Compound & Space group & Functional & N K-edge XANES first-peak cross section (BSE) [Mb] \\
\hline
GaAlN$_2$ & P3m1, #156 & the Bethe-Salpeter equation for an X-ray absorption spectrum (on r2SCAN's bands) & 2.62 \\